Formula & Symmetry & Theory & Result \\
\hline
V$_2$RhIr$_5$ & #38 & r²SCAN & 11 component of the elastic stiffness tensor in Voigt notation 664 GPa; 12 component of the elastic stiffness tensor in Voigt notation 185 GPa; 13 component of the elastic stiffness tensor in Voigt notation 186 GPa; 22 component of the elastic stiffness tensor in Voigt notation 623 GPa; 23 component of the elastic stiffness tensor in Voigt notation 198 GPa; 33 component of the elastic stiffness tensor in Voigt notation 618 GPa \\
Y6GeTe2S3 & C2/m & r²SCAN & 46 component of the elastic stiffness tensor in Voigt notation 19.7 GPa \\